DFT results

HSE06 hybrid DFT gives the silver beryllium oxide Ag2Be3O4 (space group R-3m) a computed Eg (direct) of 2.72 eV and a computed band gap in the presence of spin-orbit coupling of 2.71 eV.